Computed values

Formula & Symmetry & Theory & Remark & Result \\
\hline
RbAg$_2$AsS$_4$ & I222, orthorhombic & HSE06 hybrid DFT & - & computed E$_g$ (direct) 1.72 eV; computed energy gap including spin-orbit interaction 1.65 eV \\
HfSc$_3$K$_3$Se$_8$ & R-3m & r2SCAN+rVV10 & - & computed E$_g$ (direct) 1.44 eV; computed energy gap including spin-orbit interaction 1.28 eV \\
K3ReTeO8 & R3m & HSE06 hybrid DFT & - & computed E$_g$ (direct) 4.85 eV; computed energy gap including spin-orbit interaction 4.79 eV; computed smallest same-k valence-to-conduction gap with SOC 4.83 eV \\
NdSbO$_4$ (neodymium orthoantimonate) & P2$_1$/c & r2SCAN meta-GGA & 4f levels left out & computed E$_g$ (direct) 3.18 eV; computed energy gap including spin-orbit interaction 3.13 eV; computed smallest same-k valence-to-conduction gap with SOC 3.17 eV \\